At the r2SCAN level, Y2Ni4CuGe3 in P-4m2 shows an absorption of a small sphere in water (400 to 700 nm) of 23 μm²/μm³ and an absorption of a small sphere in water (700 to 1350 nm) of 6.6 μm²/μm³.
According to r2SCAN, Y3AgAl2 in P4/mmm has an absorption of a small sphere in water (400 to 700 nm) of 15 μm²/μm³ and an absorption of a small sphere in water (700 to 1350 nm) of 4.3 μm²/μm³.
According to r2SCAN, La2Pd3InGa4 in P-4m2 has an absorption of a small sphere in water (400 to 700 nm) of 23 μm²/μm³ and an absorption of a small sphere in water (700 to 1350 nm) of 5.9 μm²/μm³.
According to r2SCAN, LaCu2Zn in R3m has an absorption of a small sphere in water (400 to 700 nm) of 24 μm²/μm³ and an absorption of a small sphere in water (700 to 1350 nm) of 4.6 μm²/μm³.
At the r2SCAN level, BaLaNi2As2 in P-3m1 shows an absorption of a small sphere in water (400 to 700 nm) of 21 μm²/μm³ and an absorption of a small sphere in water (700 to 1350 nm) of 8.6 μm²/μm³.
At the r2SCAN level, Ti2MnNiRh2Al2 in P-4m2 shows an absorption of a small sphere in water (400 to 700 nm) of 8.7 μm²/μm³ and an absorption of a small sphere in water (700 to 1350 nm) of 4.0 μm²/μm³.
According to r2SCAN, Ca2IrZn in Amm2 has an absorption of a small sphere in water (400 to 700 nm) of 21 μm²/μm³ and an absorption of a small sphere in water (700 to 1350 nm) of 6.1 μm²/μm³.
At the r2SCAN level, Sc6Pt5In in Cmmm shows an absorption of a small sphere in water (400 to 700 nm) of 26 μm²/μm³ and an absorption of a small sphere in water (700 to 1350 nm) of 6.7 μm²/μm³.
At the r2SCAN level, La2ZnAl7 in P-4m2 shows an absorption of a small sphere in water (400 to 700 nm) of 11 μm²/μm³ and an absorption of a small sphere in water (700 to 1350 nm) of 4.4 μm²/μm³.
According to r2SCAN, Sc2SiP in Cmcm has an absorption of a small sphere in water (400 to 700 nm) of 12 μm²/μm³ and an absorption of a small sphere in water (700 to 1350 nm) of 5.7 μm²/μm³.
According to r2SCAN, ScRh2Ge in P4/mmm has an absorption of a small sphere in water (400 to 700 nm) of 12 μm²/μm³ and an absorption of a small sphere in water (700 to 1350 nm) of 5.6 μm²/μm³.
According to r2SCAN, LaYAl3 in Cmcm has an absorption of a small sphere in water (400 to 700 nm) of 19 μm²/μm³ and an absorption of a small sphere in water (700 to 1350 nm) of 6.3 μm²/μm³.
According to r²SCAN+rVV10, Ba2InBiP in P21/m has an absorption of a small sphere in water (400 to 700 nm) of 12 μm²/μm³ and an absorption of a small sphere in water (700 to 1350 nm) of 4.7 μm²/μm³.
According to r2SCAN, Ti2NbMo2 in R-3m has an absorption of a small sphere in water (400 to 700 nm) of 11 μm²/μm³ and an absorption of a small sphere in water (700 to 1350 nm) of 3.9 μm²/μm³.
At the r2SCAN level, Nb4AgAu5 in P4/mmm shows an absorption of a small sphere in water (400 to 700 nm) of 18 μm²/μm³ and an absorption of a small sphere in water (700 to 1350 nm) of 3.9 μm²/μm³.
According to r²SCAN+rVV10, SrCuSb2 in P4/nmm has an absorption of a small sphere in water (400 to 700 nm) of 25 μm²/μm³ and an absorption of a small sphere in water (700 to 1350 nm) of 5.5 μm²/μm³.